{"formula": "PuCuPb₂S₅", "sg": "Cmc2₁", "xc": "r2SCAN", "worst-axis ρ0λ [×10⁻¹⁶ Ω m²]": 722}